## GeP (germanium phosphide) in C2/m
DFT-LDA results
unit cell volume: 163.6 Å³
number of formula units Z: 4

## Bi4Sb2Se3 in P-3m1
PET-MAD-S 1.6+D3(BJ) (machine-learned potential) results
unit cell volume: 266.4 Å³
number of formula units Z: 1

## Sr2SnI6 in R-3m
PET-OMAD-S+D3(BJ) (machine-learned potential) results
unit cell volume (hexagonal axes, Z = 3): 1059 Å³
volume per atom: 39.24 Å³

## WMoGe2Si2 in Cmmm
DFT (PBE) results
unit cell volume: 174.3 Å³
number of formula units Z: 2

## Tm5Zn2Te2 in Cmce
r2SCAN+rVV10 results
unit cell volume (Z = 4): 901.8 Å³

## wolframite-type scandium niobate in P2/c
DFT (PBEsol) results
unit cell volume: 138.4 Å³
number of atoms in the cell: 12
volume per atom: 11.53 Å³

## ScSnSbO6 in P42nm
r2SCAN meta-GGA results
unit cell volume (18 atoms): 214.2 Å³

## MoTiC2 in R-3m
PET-MAD-S 1.6 (machine-learned potential) results
unit cell volume (hexagonal axes, Z = 3): 122.4 Å³